Simulation summary

According to r2SCAN+U+rVV10, CoSbPO₆ (P312) has a cell volume of 90.63 Å³ and a number of formula units Z of 1.
At the r2SCAN meta-GGA level, NiPt2Au9 (C2/m) shows a unit-cell volume (Z = 2) of 398.0 Å³.